Simulation summary

DFT-r2SCAN predicts that a Nb₃Pb/c-BN(001) Schottky contact has an interface energy of 3.12 J/m².

DFT-r2SCAN gives CoSi2 on Si(110), with segregated B an interface energy of 1.21 J/m².

DFT-r2SCAN gives MoNi4 on CdZnTe2(001) an interface energy of 1.16 J/m².

DFT-r2SCAN gives a Nb₃Te/H-terminated diamond(100) Schottky contact an interface energy of 0.30 J/m².